- ReW in Pm-3m, no. 221: r2SCAN net magnetic moment 0.00 μB per atom